Within r2SCAN, RuFe₃Zr₂ (P6₃/mmc) is found to have an electric field gradient (EFG) Vzz at zirconium nuclei of 0.21 ×10²¹ V/m², an asymmetry parameter of the electric field gradient at Zr of 0.00, a Zr quadrupolar coupling magnitude of 0.909 MHz, a highest NQR transition frequency for Zr of 0.273 MHz, an electric field gradient (EFG) Vzz at iron nuclei of -3.61 ×10²¹ V/m² and an asymmetry parameter of the electric field gradient at Fe of 0.67.

Within r2SCAN, AgPdPtF6 (P42nm) is found to have an electric field gradient (EFG) Vzz at silver nuclei of 2.34 ×10²¹ V/m² and an asymmetry parameter of the electric field gradient at Ag of 0.35.

Within r2SCAN, Ir₃NpK₂O₁₂ (R3̄m) is found to have an electric field gradient (EFG) Vzz at potassium nuclei of 0.13 ×10²¹ V/m², a K quadrupolar coupling magnitude of 0.195 MHz and a highest NQR transition frequency for K of 0.097 MHz.

Within r2SCAN+rVV10, ScSrLiBr₆ (P3̄1c) is found to have an electric field gradient (EFG) Vzz at lithium nuclei of 0.00 ×10²¹ V/m², an electric field gradient (EFG) Vzz at strontium nuclei of -0.55 ×10²¹ V/m², an asymmetry parameter of the electric field gradient at Sr of 0.00, a Sr quadrupolar coupling magnitude of 4.07 MHz, a highest NQR transition frequency for Sr of 0.678 MHz and an electric field gradient (EFG) Vzz at scandium nuclei of -0.084 ×10²¹ V/m².

Ni₂MoW (Pm) was studied in r2SCAN, where its electric field gradient (EFG) Vzz at tungsten nuclei equals -7.66 ×10²¹ V/m², its asymmetry parameter of the electric field gradient at W equals 0.65, its electric field gradient (EFG) Vzz at molybdenum nuclei equals 5.56 ×10²¹ V/m², its asymmetry parameter of the electric field gradient at Mo equals 0.89, its Mo quadrupolar coupling magnitude equals 2.96 MHz and its highest NQR transition frequency for Mo equals 0.797 MHz.

Within r2SCAN, Ni₄ScLa (F4̄3m) is found to have an electric field gradient (EFG) Vzz at lanthanum nuclei of 0.00 ×10²¹ V/m², an electric field gradient (EFG) Vzz at scandium nuclei of 0.00 ×10²¹ V/m², an electric field gradient (EFG) Vzz at nickel nuclei of -3.58 ×10²¹ V/m², an asymmetry parameter of the electric field gradient at Ni of 0.00, a Ni quadrupolar coupling magnitude of 14.0 MHz and a highest NQR transition frequency for Ni of 7.01 MHz.

Within r2SCAN+rVV10, C₁₃H₉NO₂ (P2₁) is found to have an electric field gradient (EFG) Vzz at nitrogen nuclei of -7.63 ×10²¹ V/m², an asymmetry parameter of the electric field gradient at N of 0.32, a N quadrupolar coupling magnitude of 3.77 MHz and a highest NQR transition frequency for N of 3.13 MHz.

SrAgW2O8 (P-1) was studied in r2SCAN, where its electric field gradient (EFG) Vzz at tungsten nuclei equals -17.6 ×10²¹ V/m² and its asymmetry parameter of the electric field gradient at W equals 0.81.

PuCa₂SrSe₄ (P2/m) was studied in r2SCAN+rVV10, where its electric field gradient (EFG) Vzz at strontium nuclei equals -0.56 ×10²¹ V/m², its asymmetry parameter of the electric field gradient at Sr equals 0.38, its Sr quadrupolar coupling magnitude equals 4.14 MHz and its highest NQR transition frequency for Sr equals 0.681 MHz.

Within r2SCAN+rVV10, Fr₄BrCl₃ (Cmmm) is found to have an electric field gradient (EFG) Vzz at bromine nuclei of 0.23 ×10²¹ V/m², an asymmetry parameter of the electric field gradient at Br of 0.73, a Br quadrupolar coupling magnitude of 1.75 MHz and a highest NQR transition frequency for Br of 0.953 MHz.

Within r2SCAN, LaYUO6 (P-31c) is found to have an electric field gradient (EFG) Vzz at uranium nuclei of 39.9 ×10²¹ V/m², an asymmetry parameter of the electric field gradient at U of 0.00, an electric field gradient (EFG) Vzz at oxygen nuclei of 1.31 ×10²¹ V/m², an asymmetry parameter of the electric field gradient at O of 0.43, an O quadrupolar coupling magnitude of 0.812 MHz and a highest NQR transition frequency for O of 0.235 MHz.

Within r2SCAN, Co₅Ba₂P₄ (C2/m) is found to have an electric field gradient (EFG) Vzz at barium nuclei of 6.87 ×10²¹ V/m², an asymmetry parameter of the electric field gradient at Ba of 0.90, a Ba quadrupolar coupling magnitude of 39.2 MHz and a highest NQR transition frequency for Ba of 22.1 MHz.

Within r2SCAN+rVV10, ZrTe₄ (P4/mcc) is found to have an electric field gradient (EFG) Vzz at zirconium nuclei of 1.34 ×10²¹ V/m², an asymmetry parameter of the electric field gradient at Zr of 0.00, a Zr quadrupolar coupling magnitude of 5.70 MHz, a highest NQR transition frequency for Zr of 1.71 MHz, an electric field gradient (EFG) Vzz at tellurium nuclei of 52.4 ×10²¹ V/m² and an asymmetry parameter of the electric field gradient at Te of 0.32.

TbRhSi3 (I4mm) was studied in r2SCAN, where its electric field gradient (EFG) Vzz at rhodium nuclei equals -3.38 ×10²¹ V/m² and its asymmetry parameter of the electric field gradient at Rh equals 0.00.

Within r2SCAN+rVV10, Mo₂NbTe₆ (C2/m) is found to have an electric field gradient (EFG) Vzz at niobium nuclei of -8.34 ×10²¹ V/m², an asymmetry parameter of the electric field gradient at Nb of 0.78, a Nb quadrupolar coupling magnitude of 64.6 MHz, a highest NQR transition frequency for Nb of 10.2 MHz, an electric field gradient (EFG) Vzz at molybdenum nuclei of -7.16 ×10²¹ V/m² and an asymmetry parameter of the electric field gradient at Mo of 0.15.

Within r2SCAN, YbClF (P4/nmm) is found to have an electric field gradient (EFG) Vzz at fluorine nuclei of 0.84 ×10²¹ V/m² and an asymmetry parameter of the electric field gradient at F of 0.00.

Na2AgSbCl8 (P2/m) was studied in r2SCAN+rVV10, where its electric field gradient (EFG) Vzz at sodium nuclei equals 0.93 ×10²¹ V/m², its asymmetry parameter of the electric field gradient at Na equals 0.10, its Na quadrupolar coupling magnitude equals 2.35 MHz, its highest NQR transition frequency for Na equals 1.18 MHz, its electric field gradient (EFG) Vzz at silver nuclei equals -16.6 ×10²¹ V/m² and its asymmetry parameter of the electric field gradient at Ag equals 0.45.

CsRb(IO3)2 (Pm) was studied in r2SCAN, where its electric field gradient (EFG) Vzz at cesium nuclei equals 2.70 ×10²¹ V/m², its asymmetry parameter of the electric field gradient at Cs equals 0.37, its Cs quadrupolar coupling magnitude equals 0.224 MHz, its highest NQR transition frequency for Cs equals 0.047 MHz, its electric field gradient (EFG) Vzz at rubidium nuclei equals 1.59 ×10²¹ V/m² and its asymmetry parameter of the electric field gradient at Rb equals 0.67.

Ca₂Rb₂CsBr₇ (I4/mmm) was studied in r2SCAN+rVV10, where its electric field gradient (EFG) Vzz at cesium nuclei equals 1.13 ×10²¹ V/m², its asymmetry parameter of the electric field gradient at Cs equals 0.00, its Cs quadrupolar coupling magnitude equals 0.093 MHz, its highest NQR transition frequency for Cs equals 0.020 MHz, its electric field gradient (EFG) Vzz at rubidium nuclei equals -2.17 ×10²¹ V/m² and its asymmetry parameter of the electric field gradient at Rb equals 0.00.

CsLiCoI4 (P21/m) was studied in r2SCAN+U+rVV10, where its electric field gradient (EFG) Vzz at cesium nuclei equals -1.11 ×10²¹ V/m², its asymmetry parameter of the electric field gradient at Cs equals 0.47, its Cs quadrupolar coupling magnitude equals 0.092 MHz, its highest NQR transition frequency for Cs equals 0.019 MHz, its electric field gradient (EFG) Vzz at lithium nuclei equals -0.008 ×10²¹ V/m² and its asymmetry parameter of the electric field gradient at Li equals 0.92.

Within r2SCAN+U, YCu3Co4O12 (Im-3) is found to have an electric field gradient (EFG) Vzz at yttrium nuclei of 0.00 ×10²¹ V/m², an electric field gradient (EFG) Vzz at copper nuclei of -12.7 ×10²¹ V/m², an asymmetry parameter of the electric field gradient at Cu of 0.25, a Cu quadrupolar coupling magnitude of 67.7 MHz, a highest NQR transition frequency for Cu of 34.2 MHz and an electric field gradient (EFG) Vzz at cobalt nuclei of -2.59 ×10²¹ V/m².

RhCoFe (I4mm) was studied in r2SCAN, where its electric field gradient (EFG) Vzz at iron nuclei equals 0.56 ×10²¹ V/m², its asymmetry parameter of the electric field gradient at Fe equals 0.00, its electric field gradient (EFG) Vzz at cobalt nuclei equals 1.33 ×10²¹ V/m², its asymmetry parameter of the electric field gradient at Co equals 0.00, its Co quadrupolar coupling magnitude equals 13.5 MHz and its highest NQR transition frequency for Co equals 2.89 MHz.

Within r2SCAN+rVV10, NbTaTe₄ (P6̄m2) is found to have an electric field gradient (EFG) Vzz at tantalum nuclei of -20.5 ×10²¹ V/m², an asymmetry parameter of the electric field gradient at Ta of 0.00, a Ta quadrupolar coupling magnitude of 1572 MHz, a highest NQR transition frequency for Ta of 337 MHz, an electric field gradient (EFG) Vzz at niobium nuclei of -8.11 ×10²¹ V/m² and an asymmetry parameter of the electric field gradient at Nb of 0.00.

BiLa₃ (Pm3̄m) was studied in r2SCAN+rVV10, where its electric field gradient (EFG) Vzz at lanthanum nuclei equals 8.52 ×10²¹ V/m², its asymmetry parameter of the electric field gradient at La equals 0.00, its La quadrupolar coupling magnitude equals 42.4 MHz, its highest NQR transition frequency for La equals 9.09 MHz and its electric field gradient (EFG) Vzz at bismuth nuclei equals 0.00 ×10²¹ V/m².

Within r2SCAN, VCrRbS₃ (P2₁/m) is found to have an electric field gradient (EFG) Vzz at rubidium nuclei of -5.57 ×10²¹ V/m², an asymmetry parameter of the electric field gradient at Rb of 0.64, a Rb quadrupolar coupling magnitude of 18.0 MHz, a highest NQR transition frequency for Rb of 9.59 MHz, an electric field gradient (EFG) Vzz at chromium nuclei of 2.22 ×10²¹ V/m² and an asymmetry parameter of the electric field gradient at Cr of 0.71.

Y2NiPtC (P4/mmm) was studied in r2SCAN, where its electric field gradient (EFG) Vzz at carbon nuclei equals -2.46 ×10²¹ V/m² and its asymmetry parameter of the electric field gradient at C equals 0.00.

Within r2SCAN, MgP₂ (Pna2₁) is found to have an electric field gradient (EFG) Vzz at magnesium nuclei of -0.72 ×10²¹ V/m², an asymmetry parameter of the electric field gradient at Mg of 0.54, a Mg quadrupolar coupling magnitude of 3.45 MHz and a highest NQR transition frequency for Mg of 0.984 MHz.

Within r2SCAN+rVV10, C10H9ClO3 (P-1) is found to have an electric field gradient (EFG) Vzz at chlorine nuclei of 35.0 ×10²¹ V/m², an asymmetry parameter of the electric field gradient at Cl of 0.02, a Cl quadrupolar coupling magnitude of 69.2 MHz and a highest NQR transition frequency for Cl of 34.6 MHz.

CuLaSrSbO₆ (Pc) was studied in r2SCAN+U, where its electric field gradient (EFG) Vzz at antimony nuclei equals -7.96 ×10²¹ V/m², its asymmetry parameter of the electric field gradient at Sb equals 0.20, its Sb quadrupolar coupling magnitude equals 104 MHz and its highest NQR transition frequency for Sb equals 31.1 MHz.

Within r2SCAN, Ca2MgAg3 (P-3m1) is found to have an electric field gradient (EFG) Vzz at magnesium nuclei of -0.19 ×10²¹ V/m², an asymmetry parameter of the electric field gradient at Mg of 0.00, a Mg quadrupolar coupling magnitude of 0.899 MHz and a highest NQR transition frequency for Mg of 0.270 MHz.

Rb2NaInAs2 (Ibam) was studied in r2SCAN+rVV10, where its electric field gradient (EFG) Vzz at rubidium nuclei equals -2.42 ×10²¹ V/m², its asymmetry parameter of the electric field gradient at Rb equals 0.08, its Rb quadrupolar coupling magnitude equals 7.81 MHz, its highest NQR transition frequency for Rb equals 3.91 MHz, its electric field gradient (EFG) Vzz at sodium nuclei equals 0.85 ×10²¹ V/m² and its asymmetry parameter of the electric field gradient at Na equals 0.13.

HgWCl6 (C2/m) was studied in r2SCAN+U+rVV10, where its electric field gradient (EFG) Vzz at tungsten nuclei equals 43.3 ×10²¹ V/m².